Simulation summary

crystal	symmetry	method	remark	result
TiCo	P4/nmm, No. 129	DFT-LDA	another spin order may be lower	total magnetic moment 0.70 μB/formula unit
Y2TiAl3	R-3m, No. 166	r²SCAN	-	total magnetic moment per formula unit 0.00 μB
gallium monofluoride	Fm-3m, No. 225	r²SCAN	-	magnetic moment 0.00 μB/formula unit
Ba3GaO5	I4/mcm	r²SCAN	-	magnetic moment 1.00 μB/formula unit
CaPb(CO3)2	P-1, No. 2	r²SCAN	-	net magnetic moment 0.00 μB per formula unit
Ba8SnW16O51(TeO3)7	Cm, No. 8	r²SCAN	-	total magnetic moment 0.00 μB/formula unit
niobium oxide phosphate	P2/m, No. 10	r²SCAN	-	magnetic moment 0.00 μB per formula unit
La3YSb4Te4	Cm, No. 8	r2SCAN+rVV10	-	total magnetic moment 0.00 μB per formula unit
Ta3BeB5	Amm2, No. 38	r²SCAN	-	net moment per formula unit 0.00 μB
AcTe	Fm-3m, No. 225	r2SCANh	-	net magnetic moment 0.00 μB/formula unit
Co5Ti	Amm2, No. 38	GAM	doubtful; another spin order may be lower	magnetic moment 6.40 μB/formula unit
TeSe	P1, No. 1	r2SCAN+rVV10	-	net moment m per formula unit 0.00 μ_B
Co2Ni5	Immm, No. 71	GGA-PBEsol	another spin order may be lower	net moment 6.35 μB/formula unit
YSc2S3	P6_3/mmc, No. 194	r²SCAN	-	net magnetic moment 0.00 μB per formula unit
Sr2Ag5Sn3	Ibam	r²SCAN	-	total spin moment 0.00 μB per formula unit
lacunar spinel Mo4AlS8	F-43m, No. 216	AM05	doubtful: the smearing may have much effect on the result	total magnetic moment 0.01 μB/formula unit
PbMgCl6	P312, No. 149	r2SCAN+rVV10	-	net moment m per formula unit 0.00 μ_B
Mg2Ta2O5	Im-3m	r²SCAN	the magnetic order is undecided	net moment 0.67 μB/formula unit
LiPdH	P4_2/mmc, No. 131	GGA-PBEsol	-	net magnetic moment 0.00 μB/formula unit
NaInGeSe4	I222	r2SCAN+rVV10	-	total spin moment 0.00 μB/formula unit
CaMo2Si2C	P4/mmm, No. 123	GGA-PBE	-	magnetic moment 0.00 μB per formula unit
Ba8Al3	P-1, No. 2	r²SCAN	-	total spin moment 1.0 μB/formula unit
L12 MnPt3	Pm-3m	LDA+SOC	-	net moment m per formula unit 4.08 μ_B
RuAlCl6	R-3m, No. 166	DFT-LDA	not the ground state	magnetic moment 0.00 μB/formula unit